First-principles data

| Compound | Space group | Case | Functional | Remark | Result |
|---|---|---|---|---|---|
| NaGdMgWO$_6$ | P2$_1$ | - | DFT (r2SCAN) | - | electron occupation of the 2p subshell per oxygen atom 5.0; centroid of the occupied O 2p PDOS (E$_{VBM}$ = 0) -2.02 eV |
| CaZn$_2$As$_2$ (0001) (P-3m1)/CuBSe$_2$ (110) (I-42d) | - | - | r2SCAN+rVV10 | - | work per unit area to separate the interface into two free surfaces 0.41 J m⁻²; minimum distance across the interface d$_{min}$ 2.42 Å; interface dipole (ID) 0.15 eV |
| Ba$_2$SrRuO$_6$ (barium strontium ruthenium oxide) | I4/m | - | DFT (r2SCAN) | not the ground state | lowest ω$_{opt}$(Γ) (< 0 if imaginary) 42.08 cm⁻¹ |
| Li4Ag4Al | I4/mmm | - | DFT (r2SCAN) | - | CIELAB lightness L* 91; redness (a*) -2; b* coordinate in CIELAB colour space 10; C* 10 |
| Ir-Pd compound Ir$_2$Pd$_3$ | R-3m | - | DFT (r2SCAN) | - | mean imaginary part of the interband dielectric function from 800 to 2500 nm 91 |
| ZnSnAsP | I212121 | As vacancy, in the growth that favours it most | r2SCAN with HSE06 band edges | further charges may be stable | defect formation energy E^f for a mid-gap Fermi level 1.23 eV |
| In$_2$SbTe | P4/mmm | (2 1 0) surface plane | r2SCAN+rVV10 | - | vacuum work function 4.44 eV |
| Ca$_3$Al$_2$O$_6$ (calcium aluminum oxide) | I4/mmm | calcium interstitial (Ca$_{\mathrm{i}}$) | r2SCAN with HSE06 band edges | further charges may be stable | zero-phonon line for hole capture in charge state +1 3.31 eV; lattice reorganization energy λ (h⁺ capture, initial q = +1) 1.37 eV; mean energy of the phonons coupled to hole capture by a centre of charge +1 72 meV; lower bound on the electron–phonon coupling strength (Huang–Rhys S) for hole capture at defect charge +1 19.1; classical barrier height E$_b$ for nonradiative h⁺ capture at q = +1 0.69 eV; PL peak position for radiative hole capture by the +1 charge state 1.94 eV |